Simulation summary

Formula & Symmetry & Functional & Refractive index at long wavelengths & Electronic permittivity & Refractive index at 589 nm & Birefringence at long wavelengths & Birefringence at 589 nm & Abbe number \\
\hline
CaGeLa$_2$O$_6$ & R$\bar{3}$ & r2SCAN shifted to the HSE06 gap & 1.97 & 3.88 & 2.00 & 0.056 & 0.059 & 49 \\